linear response in r²SCAN predicts that the Sc-Ni-Cu compound Sc2Ni2Cu [Immm] has an electron-phonon coupling λ in r2SCAN, with any correction for spin-orbit coupling of 0.30.